Computed values

## tetragonal GdYbV2O8 (I-4m2)
hybrid DFT (HSE06) results
calculated least direct gap: 4.51 eV

## monolayer WSe2 on Y(10-10)
r2SCAN+rVV10 with HSE06 band edges results
remark: this method failed a lab check: a barrier's change between two contacts, against spectra
electron barrier: 0.949 eV
hole barrier: 0.80 eV

## orthorhombic GaTeBr (Cmc21)
r2SCAN+rVV10 results
bulk over shear modulus: 1.51
longitudinal sound speed: 2.79 km/s
transverse sound speed: 1.66 km/s
mean sound speed: 1.83 km/s
Debye temperature: 174 K
minimum lattice thermal conductivity: 0.35 W/(m K)

## tetragonal Ca3ScAg4 (P4/mmm)
DFT (r2SCAN) results
resistivity times mean free path along worst axis: 11.7 ×10⁻¹⁶ Ω m²

## C7H6Br2N4Zn (P21/c)
r2SCAN+rVV10 results
electrons per atom (filled shells, Zn 3d): 10
band centre from the valence band top (filled shells, Zn 3d): -5.06 eV
electrons per atom (filled shells, C 2p): 2.7
band centre from the valence band top (filled shells, C 2p): -5.42 eV
electrons per atom (filled shells, N 2p): 3.4
band centre from the valence band top (filled shells, N 2p): -4.85 eV

## hexagonal LiHoSn (P63mc)
DFT (r2SCAN) results
interband ε2 (0.5 eV): 15
interband ε2 (0.75 eV): 10
interband ε2 (1 eV): 15
interband ε2 (1.25 eV): 16
interband ε2 (1.5 eV): 19
interband ε2 (2 eV): 23

## cubic Fe2MnAl (F-43m)
DFT (r2SCAN) results
bulk modulus: 152 GPa

## monoclinic Al3B5N5P3 (Cm), 2D slab, 1 layer
r2SCAN+D3(BJ)-ATM results
formation energy: -0.64 eV/atom

## monoclinic NiInZrS3 (P21/m)
DFT (r2SCAN) results
calculated band gap: 0.00 eV

## CuPt2Te4 (Cmmm)
r2SCAN+rVV10 results
colour CIELAB (L*): 78
colour CIELAB (a*): -2
colour CIELAB (b*): 1
colour CIELAB (C*): 2

## monoclinic C6H6N2O4 (Pc)
r2SCAN+rVV10 results
nearest neighbours (H–N): 1.03 Å
nearest neighbours (H–O): 1.04 Å
nearest neighbours (C–H): 1.08 Å
nearest neighbours (C–O): 1.22 Å
nearest neighbours (C–N): 1.36 Å

## HfPdAl (P-62m)
DFT (r2SCAN) results
nearest neighbours (Pd–Al): 2.55 Å
nearest neighbours (Hf–Pd): 2.80 Å

## tetragonal TiAl (101) on a hexagonal AlN (11-20) substrate
r2SCAN+rVV10 results
remark: this method failed a lab check: work of separation
work of separation: 2.28 J/m²

## Sc5Ti (Cmmm)
DFT (r2SCAN) results
unscreened plasma energy of free electrons: 2.08 eV
least unscreened plasma energy over polarisations: 1.75 eV
lowest plasmon: 5.78 eV
sunlight absorbed by an opaque piece: 48 %
daylight through a 10 nm film: 33 %
width of hyperbolic range: 0.00 eV

## zinc-blende CdS (F-43m)
DFT (r2SCAN) results
density: 4.73 g/cm³
energy above competing phases: -415 meV/atom
cohesive energy: 2.81 eV/atom
lab value: density = 4.82 g/cm³ (cubic); CdS (P63mc): cohesive energy = 2.85 eV per atom (Born-Haber cycle)

## Hf2Co3Ru (R-3m)
r2SCAN + spin-orbit coupling results
orbital moments (spins along c, Ru): 0.044 μB
orbital moments (spins along c, Co): 0.088 μB
orbital moments (spins along a, Co): 0.104 μB

## monoclinic La2MgMnO6 (C2/m)
r2SCAN+U results
mean Bader charge (La): 2.15 e
mean Bader charge (Mg): 1.75 e
mean Bader charge (Mn): 2.00 e
mean Bader charge (O): -1.34 e

## fcc Cu (111) on a hexagonal Li3As (10-10) substrate, fit 2
r2SCAN+rVV10 results
shortest distance across: 2.36 Å
interface dipole: 2.50 eV

## triclinic Na2CeCrF8 (P-1)
r2SCAN+U results
remark: has imaginary modes
most imaginary phonon frequency: -18 cm-1
highest phonon frequency: 611 cm-1
highest longitudinal phonon frequency at gamma: 611 cm-1

## FrRuCl6 (R-3m)
r2SCAN+rVV10 results
magnetic moment: 0.00 μB/atom

## tetragonal Ba3Ti2O7 (I4/mmm), electron transport
HSE06 + spin-orbit coupling results
Seebeck coefficient at 600 K (doping 1e+18 per cm³): -604 μV/K
Seebeck coefficient at 600 K (doping 1e+19 per cm³): -406 μV/K
Seebeck coefficient at 600 K (doping 1e+20 per cm³): -213 μV/K
Seebeck coefficient at 600 K (doping 1e+21 per cm³): -51 μV/K

## triclinic C18H36N8O8S2 (P-1)
r2SCAN+rVV10 shifted to the HSE06 gap results
refractive index at 589 nm (at 34° from c): 1.54
refractive index at 589 nm (at 52° from b): 1.76
refractive index at 589 nm (at 47° from a): 1.85

## orthorhombic Ba4GaSbO8 (Cmmm), neutral Vac_Ga defect, Ga-rich
DFT (r2SCAN) results
unrelaxed formation energy: 9.70 eV
change of net moment: 3 μB

## monoclinic Li2MnSnS4 (Pc)
DFT (r2SCAN) results
elastic constant (C44): 17.0 GPa
elastic constant (C55): 15.9 GPa
elastic constant (C66): 14.2 GPa
elastic constant (C15): 0.2 GPa
elastic constant (C25): 0.1 GPa
elastic constant (C35): 0.3 GPa

## triclinic CaZrGeO5 (P-1)
G0W0 with the Bethe-Salpeter equation (from r2SCAN) results
calculated optical gap by G0W0 and the Bethe-Salpeter equation: 5.76 eV
energy of the lowest direct exciton by G0W0 and the Bethe-Salpeter equation: 5.82 eV
calculated binding energy of the exciton that the optical gap counts: 0.68 eV

## VPd5Au2 (I4/mmm)
DFT (r2SCAN) results
states at the Fermi level per eV per atom of its element (V 3d): 1.43
states at the Fermi level per eV per atom of its element (Pd 4d): 0.38
states at the Fermi level per eV per atom of its element (Au 5d): 0.12

## triclinic Ti8GeSi7 (P-1)
DFT (r2SCAN) results
mean on site force constant (Ti): 187 N/m
mean on site force constant (Ge): 203 N/m
mean on site force constant (Si): 207 N/m

## bismuthinite (Bi2S3)
PET-OMATPES (a learned potential that was trained on r2SCAN), at its own relaxed structure and not DFT's results
formation energy: -0.42 eV/atom
lab value: formation enthalpy = -143.1 kJ/mol (bismuthinite)

## orthorhombic Ni2PdS4 (Imma), start: r²SCAN
G0W0@r2SCAN results
inelastic mean free path of electrons at 5 eV by G0W0: 2.2 nm

## Na2Mg(SeO4)2·2H2O (P-1)
DFT (r2SCAN) results
energy above hull: 0.0 meV/atom
cohesive energy: 3.86 eV/atom
density: 3.17 g/cm³

## cubic Sc2O3 (Ia-3), Si_Sc-N_O
hybrid DFT (HSE06) results
remark: N_O–Si_Sc(+6) may not be converged; the host may rearrange around N_O–Si_Sc(+6); shallow levels aren't counted
highest stable charge: 6 e

## ScSnMoO6 (P42nm)
r2SCAN+U results
elastic constant (C11): 273 GPa
elastic constant (C12): 183 GPa
elastic constant (C13): 156 GPa
elastic constant (C33): 395 GPa
elastic constant (C44): 103 GPa
elastic constant (C66): 198 GPa